{"compound": "a-AlN", "system": "substitutional Zr impurity at the Al site (Zr_Al), ⟨…⟩ over sites", "method": "HSE06", "remark": "this method failed its lab check in oxides; a learned potential made the glass; only 3 of 6 sites gave a value", "effective correlation energy U (charge 0) [eV]": -0.02}